Compound; Space group; Method; MLIP harmonic C_V(298 K) [J/(mol K)]; expt.
CaAl2TaS6; P-1; PET-OMat, harmonic, at constant volume, on a structure that the potential relaxed and DFT didn't; 218; -
zirconium nitride (Zr2N); No. 136; a learned potential, harmonic, at constant volume, without any electrons' part, on a structure that the potential relaxed and DFT didn't; 62.1; -
yttrium tantalum palladium sulfide (Y2TaPdS6); No. 14; PET-MAD, harmonic, at constant volume, on a structure that the potential relaxed and DFT didn't; 229; -
gadolinium indium oxide (GdIn2O4); No. 160; PET-OMat, harmonic, at constant volume, on a structure that the potential relaxed and DFT didn't; 147.7; -
TaFe2Rh; P4/mmm; PET-OMat, harmonic, at constant volume, on a structure that the potential relaxed and DFT didn't; 93.6; -
calcium vanadium oxide (Ca2V2O7); No. 46; a learned potential, harmonic, at constant volume, without any electrons' part, on a structure that the potential relaxed and DFT didn't; 205; Ca2V2O7 (P-1): heat capacity = 213.9 J/(mol K) (298 K)
copper selenide (Cu2Se3); No. 10; PET-MAD, harmonic, at constant volume, on a structure that the potential relaxed and DFT didn't; 119.0; -
W2Te3; Cm; PET-MAD, harmonic, at constant volume, on a structure that the potential relaxed and DFT didn't; 120.5; -